Computed values

When orthorhombic RuNi5V2 [Pbam] is calculated with r2SCAN meta-GGA, the spectral width of the hyperbolic regime is 0.00 eV and the ⟨ε_2^inter⟩ (800–2500 nm) is 64.
When tetragonal PtIr5Mg2B2 [P4/mbm] is calculated with r2SCAN meta-GGA, the spectral width of the hyperbolic regime is 0.00 eV and the ⟨ε_2^inter⟩ (800–2500 nm) is 27.
When orthorhombic InSr2Si2 [Cmmm] is calculated with r2SCAN meta-GGA, the spectral width of the hyperbolic regime is 0.00 eV and the ⟨ε_2^inter⟩ (800–2500 nm) is 12.
We ran r2SCAN meta-GGA on LiO2 [Immm] and found that its spectral width of the hyperbolic regime is 3.56 eV and its ⟨ε_2^inter⟩ (800–2500 nm) is 5.2.
When trigonal Bi2CuNi [P-3m1] is calculated with r2SCAN meta-GGA, the spectral width of the hyperbolic regime is 0.00 eV and the ⟨ε_2^inter⟩ (800–2500 nm) is 53.
We ran r2SCAN meta-GGA on rhombohedral Al2GaPd4Y [R-3m] and found that its spectral width of the hyperbolic regime is 0.00 eV and its ⟨ε_2^inter⟩ (800–2500 nm) is 43.
We ran r2SCAN meta-GGA on tetragonal NiLa2CaSr [P4/mmm] and found that its spectral width of the hyperbolic regime is 0.00 eV and its ⟨ε_2^inter⟩ (800–2500 nm) is 31.
We ran r2SCAN meta-GGA on tetragonal Pd3RhTi4 [P4/mmm] and found that its spectral width of the hyperbolic regime is 0.00 eV and its ⟨ε_2^inter⟩ (800–2500 nm) is 43.
We ran r2SCAN+rVV10 on monoclinic SnLa6S5 [C2/m] and found that its spectral width of the hyperbolic regime is 0.00 eV and its ⟨ε_2^inter⟩ (800–2500 nm) is 9.9.
When Ca4RhPt [C2/c] is calculated with r2SCAN meta-GGA, the spectral width of the hyperbolic regime is 0.00 eV and the ⟨ε_2^inter⟩ (800–2500 nm) is 29.
We ran r2SCAN meta-GGA on rhombohedral CoSrGe2 [R-3m] and found that its spectral width of the hyperbolic regime is 0.00 eV and its ⟨ε_2^inter⟩ (800–2500 nm) is 24.
When HfZn2Al5 [C2/m] is calculated with r2SCAN meta-GGA, the spectral width of the hyperbolic regime is 0.00 eV and the ⟨ε_2^inter⟩ (800–2500 nm) is 50.
We ran r2SCAN meta-GGA on tetragonal CuHfLa [P4/nmm] and found that its spectral width of the hyperbolic regime is 0.00 eV and its ⟨ε_2^inter⟩ (800–2500 nm) is 37.
We ran r2SCAN meta-GGA on Ca4Al3Ge [Pmm2] and found that its spectral width of the hyperbolic regime is 0.09 eV and its ⟨ε_2^inter⟩ (800–2500 nm) is 17.
When tetragonal GaInAu2Ca [P4/nmm] is calculated with r2SCAN meta-GGA, the spectral width of the hyperbolic regime is 0.00 eV and the ⟨ε_2^inter⟩ (800–2500 nm) is 46.
We ran r2SCAN meta-GGA on orthorhombic AlZnAg [Imm2] and found that its spectral width of the hyperbolic regime is 0.00 eV and its ⟨ε_2^inter⟩ (800–2500 nm) is 49.
When monoclinic ordered ZnGa2.5Al2.5 [C2/m] is calculated with r2SCAN meta-GGA, the spectral width of the hyperbolic regime is 0.00 eV and the ⟨ε_2^inter⟩ (800–2500 nm) is 89.
We ran r2SCAN meta-GGA on Ti4ZnGeN2 [P-6m2] and found that its spectral width of the hyperbolic regime is 0.00 eV and its ⟨ε_2^inter⟩ (800–2500 nm) is 45.
When orthorhombic Ni8GeP2 [Immm] is calculated with r2SCAN meta-GGA, the spectral width of the hyperbolic regime is 0.00 eV and the ⟨ε_2^inter⟩ (800–2500 nm) is 48.
We ran r2SCAN meta-GGA on tetragonal Ni2Ti2La [I4/mmm] and found that its spectral width of the hyperbolic regime is 0.00 eV and its ⟨ε_2^inter⟩ (800–2500 nm) is 38.
When rhombohedral Zn12Cu5La2 [R-3m] is calculated with r2SCAN meta-GGA, the spectral width of the hyperbolic regime is 0.00 eV and the ⟨ε_2^inter⟩ (800–2500 nm) is 61.
When orthorhombic Pd5LaGe2 [Immm] is calculated with r2SCAN meta-GGA, the spectral width of the hyperbolic regime is 0.00 eV and the ⟨ε_2^inter⟩ (800–2500 nm) is 39.
When ThNi2Zn [R-3m] is calculated with r2SCAN meta-GGA, the spectral width of the hyperbolic regime is 0.00 eV and the ⟨ε_2^inter⟩ (800–2500 nm) is 38.
We ran r2SCAN+rVV10 on trigonal AuSb4Te7 [P-3m1] and found that its spectral width of the hyperbolic regime is 0.00 eV and its ⟨ε_2^inter⟩ (800–2500 nm) is 37.
When Ca2Pd4GaSi3 [P-4m2] is calculated with r2SCAN meta-GGA, the spectral width of the hyperbolic regime is 0.00 eV and the ⟨ε_2^inter⟩ (800–2500 nm) is 38.
We ran r2SCAN meta-GGA on tetragonal Ag2Sc3 [I4/mmm] and found that its spectral width of the hyperbolic regime is 0.00 eV and its ⟨ε_2^inter⟩ (800–2500 nm) is 29.
When rhombohedral GaAg4Mg3 [R-3m] is calculated with r2SCAN meta-GGA, the spectral width of the hyperbolic regime is 0.00 eV and the ⟨ε_2^inter⟩ (800–2500 nm) is 20.
We ran r2SCAN meta-GGA on orthorhombic In3Pt2Sc2Y [Amm2] and found that its spectral width of the hyperbolic regime is 0.00 eV and its ⟨ε_2^inter⟩ (800–2500 nm) is 38.
When La2PdCu4Ga3 [P-4m2] is calculated with r2SCAN meta-GGA, the spectral width of the hyperbolic regime is 0.00 eV and the ⟨ε_2^inter⟩ (800–2500 nm) is 40.
We ran r2SCAN+rVV10 on monoclinic Y6SbAs2Se3 [C2/m] and found that its spectral width of the hyperbolic regime is 0.00 eV and its ⟨ε_2^inter⟩ (800–2500 nm) is 5.4.
We ran r2SCAN meta-GGA on rhombohedral Mo2NbTi2 [R-3m] and found that its spectral width of the hyperbolic regime is 0.00 eV and its ⟨ε_2^inter⟩ (800–2500 nm) is 60.
When hexagonal Ti6GeSi2 [P-62m] is calculated with r2SCAN meta-GGA, the spectral width of the hyperbolic regime is 0.00 eV and the ⟨ε_2^inter⟩ (800–2500 nm) is 33.